Calculated properties

Calculations on Ni₆Ag₂BiSb (Pmm2) with DFT (r2SCAN) yield a volume of the conventional unit cell of 154.3 Å³, a number of formula units Z of 1 and a volume per atom of 15.43 Å³.
With PET-OMat-S (machine-learned potential), we obtain for Ga2Al2N3As (Pm) a volume of the unit cell of 109.8 Å³ and a number of atoms in the cell of 8.
With optB88-vdW, we obtain for B₂SeS (P3m1) a volume of the conventional unit cell of 122.0 Å³, a number of formula units Z of 2 and a volume per atom of 15.25 Å³.
Calculations on BaYSb (I4/mmm) with GAM yield a unit cell volume of 454.8 Å³ and a number of atoms in the cell of 12.